Calculated properties

Ag<sub>3</sub>CuIn<sub>8</sub> (space group No. 21) | DFT-PBE | volume of the unit cell: 542.3 Å³ | number of formula units Z: 2
P<sub>2</sub>Ru<sub>3</sub> (space group No. 164) | DFT (LDA) | unit cell volume (Z = 1): 66.44 Å³
Fe<sub>2</sub>H<sub>12</sub>Li<sub>2</sub>LuY (space group No. 115) | DFT-r2SCAN | volume of the unit cell: 151.2 Å³ | number of atoms in the cell: 18 | volume per atom: 8.400 Å³
Ba<sub>3</sub>Pd<sub>8</sub>Pt (space group No. 166) | DFT-r2SCAN | unit cell volume (hexagonal axes): 732.8 Å³ | number of atoms in the cell: 36
Zn4GaSi (space group Pmmm) | DFT-r2SCAN | unit-cell volume: 90.10 Å³ | number of formula units Z: 1
IrRuSc<sub>2</sub> (space group No. 65) | DFT-HSE06 | unit cell volume: 130.4 Å³ | number of atoms in the cell: 8 | volume per atom: 16.30 Å³
MgPb<sub>2</sub>SSe<sub>2</sub> (space group No. 44) | DFT-PBEsol | unit cell volume: 298.4 Å³ | number of atoms in the cell: 12
Bi<sub>3</sub>Li<sub>2</sub>Rh<sub>3</sub> (space group No. 193) | DFT-PBE | volume of the unit cell: 312.5 Å³ | number of atoms in the cell: 16